Computed values

| Compound | Symmetry | Case | Method | Result |
|---|---|---|---|---|
| LiSc3Ru2 | P-3m1, No. 164 | (10-12) surface | r²SCAN | surface energy 1.6 J/m2 |
| URh2B2C | I4/mmm, No. 139 | - | r²SCAN | largest magnetic moment from the spin density integrated over an atomic sphere 1.99 μB |